Task: estimate the r²SCAN result for PrCoSb2 (P4/nmm).
Answer: DOS(EF) 0.39 per eV per atom

Q: What does r²SCAN give for Mn3Pt (I4/mmm)?
A: The DOS(EF) is 0.39 per eV per atom.

Task: estimate the r²SCAN result for Sc2MoPt9 (P4/mmm).
Answer: DOS(EF) 0.40 per eV per atom

Q: What does r²SCAN give for LaNi2Ga2 (I4/mmm)?
A: The DOS(EF) is 0.77 per eV per atom.

Q: What does r²SCAN give for Sc2FeRu2Rh3B2 (Pbam)?
A: The DOS(EF) is 0.35 per eV per atom.

Task: estimate the r²SCAN result for DyNiSb2 (P4/nmm).
Answer: DOS(EF) 0.55 per eV per atom

Task: estimate the r²SCAN result for Ba2AgZn6Al (C2/m).
Answer: DOS(EF) 0.44 per eV per atom

Task: estimate the r²SCAN result for FeRh5 (Cmmm).
Answer: DOS(EF) 1.04 per eV per atom